DFT results

We ran r2SCAN+rVV10 with HSE06 band edges on a TaP(001) [I41md] contact on Ga2O3(01-12) [R-3c] (remark: this method failed a lab check: a barrier's change between two metals on one substrate) and found that its electron barrier is 0.52 eV and its hole barrier is 4.12 eV.
When Hf2N2Se in P63/mmc (+1.5% biaxial strain in the (0001) plane, other dimensions held) is calculated with PBEsol, the energy relative to the unstrained cell is 8.525 meV/atom and the mean in-plane stress, positive in tension is 5.992 GPa.
We ran r²SCAN on Sc4AuSnN2 in P-6m2 and found that its nearest neighbours (Sc–N) is 2.20 Å, its nearest neighbours (Sc–Au) is 2.88 Å and its nearest neighbours (Sc–Sn) is 3.09 Å.
When Hf3TiO8 in I-42m is calculated with r²SCAN, the electron density of states mass is 6.8 m_e, the effective density of conduction states at 300 K is 4.4e+20 per cm³, the distance to the next conduction band is 0.35 eV, the hole mass is 2.2 m_e, the hole density of states mass is 3.2 m_e and the effective density of valence states at 300 K is 1.4e+20 per cm³.
We ran r²SCAN on Co6RhPt in Fm-3m and found that its largest atomic moment is 2.13 μB, its magnetisation is 1.61 T, its size of the spin polarisation at Fermi level is 61 % and its lead of parallel spins over the best other order is 156.2 meV per magnetic atom.
When Sc2InO in R-3m is calculated with HSE06, the lowest optical phonon at the zone centre (negative if imaginary) is 102.8 cm⁻¹.
When Hf2Mn4Al3C3 in C2/c is calculated with r²SCAN, the magnetisation is 0.001 T and the spin polarisation at Fermi level is 0.0 %.
When amorphous Ge0.41Sb0.07Se0.28S0.24 is calculated with r2SCAN+rVV10 (remark: a learned potential made the glass), the harmonic heat capacity (500 K) is 0.357 J/(g K) and the harmonic heat capacity (600 K) is 0.360 J/(g K).
When Sr2CuAl2 in Immm is calculated with r²SCAN, the plasma frequency is 3.57 eV, the rms Fermi velocity is 4.51 ×10⁵ m/s, the resistivity times mean free path is 19.6 ×10⁻¹⁶ Ω m², the lowest plasma frequency is 2.16 eV, the highest plasma frequency is 4.15 eV and the resistivity times mean free path along best axis is 15.1 ×10⁻¹⁶ Ω m².
We ran r²SCAN on Ni2AuAl in P4/mmm (remark: metallic, and in good metals electrons carry most of the heat) and found that its electronic thermal conductivity by Wiedemann Franz at 300 K is 33 W/(m K), its bulk over shear modulus is 2.17, its longitudinal sound speed is 5.25 km/s, its transverse sound speed is 2.80 km/s, its mean sound speed is 3.13 km/s, its Debye temperature is 399 K and its minimum lattice thermal conductivity is 1.1 W/(m K).
We ran r2SCAN+rVV10 on Zn2(O2)F4 in C2/m and found that its electron mass (along a) is 3.2 m_e and its electron mass (along b) is 7.1 m_e.
When C10H12ClCuNO4 in P-1 is calculated with r2SCAN+rVV10, the field gradient Vzz (N) is -7.97 ×10²¹ V/m², the field gradient's asymmetry (N) is 0.23, the quadrupole coupling size (N) is 3.94 MHz, the highest NQR line (N) is 3.17 MHz, the field gradient Vzz (Cu) is -16.2 ×10²¹ V/m² and the field gradient's asymmetry (Cu) is 0.02.
We ran r²SCAN on Ba4In2F in I4/mmm and found that its nearest neighbours (Ba–F) is 2.74 Å and its nearest neighbours (Ba–In) is 3.49 Å.
When phosphorus pentachloride (PCl5) in C2/m is calculated with r2SCAN+rVV10, the hole mass (along b) is 6.3 m_e, the hole mass (at 2° from [10−1]) is 13 m_e and the hole mass (at 23° from the normal to the ab plane) is 30 m_e.
When ordered La3PTe1.5Se0.5 in C2/m is calculated with HSE06, the computed band gap is 0.00 eV.
We ran r²SCAN on ordered LaNiGe0.5Si0.5 in P-6m2 and found that its unscreened plasma energy of free electrons is 4.12 eV, its least unscreened plasma energy over polarisations is 2.23 eV, its lowest plasmon is 13.51 eV, its plasmonic quality −ε1/ε2 at 633 nm is 0.07, its sunlight absorbed by an opaque piece is 42 % and its daylight through a 10 nm film is 38 %.